PBE run on Cd2SeS in P-4m2 finished: cell volume (4 atoms) = 112.1 Å³
LDA run on trigonal WTaS3Te in P3m1, no. 156 finished: cell volume (6 atoms) = 114.7 Å³
PET-OMat-S (machine-learned potential) run on tetragonal PbCo2Mn4Si in P-4m2, no. 115 (remark: doubtful: it relaxed to a cell whose proportions differ from the given one's by over 8%) finished: cell volume (8 atoms) = 102.0 Å³, volume per atom = 12.75 Å³
r2SCAN run on cubic BiPd6Sc in Fm-3m, no. 225 finished: cell volume = 524.8 Å³, number of atoms in the cell = 32